First-principles data

Within r²SCAN+rVV10, K3CdTl12 in Fm-3 is found to have a net magnetic moment per formula unit of 0.00 μB.